Computed values

## tetragonal Ta4RhCo (P4/mcc)
PET-OMat-S (machine-learned potential) results
elastic stiffness coefficient c44: 62.58 GPa
Poisson's ratio from the Hill-averaged bulk and shear moduli: 0.366
polycrystalline P-wave velocity: 4.503 km s⁻¹
polycrystalline shear wave velocity: 2.072 km s⁻¹
θ_D from the mean sound velocity: 273.5 K